AgCu2TaS4 (P-42m) / DFT-HSE06 / electronic permittivity 4.85 / refractive index 2.20 / birefringence 0.087 / reflectance below the gap 0.141 / electronic polarisability 24.6 Å³ per formula unit